Calculations on GaB₃N₂P₂ (space group R3m) with GFN1-xTB (tight binding) yield a unit-cell volume (hexagonal axes, 24 atoms) of 256.4 Å³ and a volume per atom of 10.68 Å³. Calculations on TiMo (space group Amm2) with r²SCAN+rVV10+SOC yield a conventional cell volume of 252.8 Å³, a number of atoms in the cell of 16 and a volume per atom of 15.80 Å³. Calculations on MnCoPt3Ni3 (space group Pmm2) with PBE yield a unit cell volume (8 atoms) of 105.6 Å³. With EAM (force field), we obtain for Mo₂Pd₁₀CuAg₃ (space group Amm2) a unit cell volume (Z = 2) of 493.9 Å³ and a volume per atom of 15.43 Å³. Calculations on defect chalcopyrite mercury indium selenide with r²SCAN+rVV10 yield a unit cell volume (14 atoms) of 400.4 Å³. Calculations on C₂H₆O₆ (space group P2₁/c) with r²SCAN+D3(BJ) yield a unit cell volume (Z = 2) of 224.1 Å³. With vdW-DF-C09, we obtain for V₂CN (space group P4/mmm) a cell volume V of 34.83 Å³ and a number of atoms in the cell of 4. With PBE, we obtain for bismuth antimonate (BiSbO₄) (space group P4̄m2) a cell volume (6 atoms) of 79.74 Å³. Calculations on zinc-blende FeN (space group F-43m) with PET-OMat-S (machine-learned potential) yield a conventional cell volume (Z = 4) of 75.43 Å³. Calculations on CaGa2O4 (space group Pna21) with r²SCAN yield a unit cell volume (Z = 8) of 729.1 Å³ and a volume per atom of 13.02 Å³. With PET-MAD-S 1.6 (machine-learned potential), we obtain for TaNbRu₃ (space group I4mm) a volume of the conventional unit cell (Z = 2) of 156.7 Å³ and a volume per atom of 15.67 Å³. Calculations on zinc-blende magnesium selenide with PET-MAD-S 1.6 (machine-learned potential) yield a cell volume V (Z = 4) of 211.1 Å³.